formula	space group	case	functional	remark	result
tin(IV) fluoride (001)/thorium oxyselenide (001) stack	-	-	r2SCAN+rVV10	-	W_sep 0.66 J/m²; minimum distance across the interface d_min 2.57 Å; interfacial dipole shift 0.67 eV
lithium metavanadate	R3c	-	HSEsol	-	atomic volume 9.2 Å³ per atom
TiCu5In2	P4/mmm	neutral point defect Cu(In) (14-fold site), calculated in a cell of 32 atoms	DFT-HSE06	-	near-Fermi-level density of states (DOS, window half-width ≈ 0.4 eV) 0.307 states/eV per atom
Hg4SiGe3Te4	P3m1	biaxially strained by -2.25% in the (0001) plane	r2SCAN+SOC	doubtful	strain energy per atom 2.809 meV atom⁻¹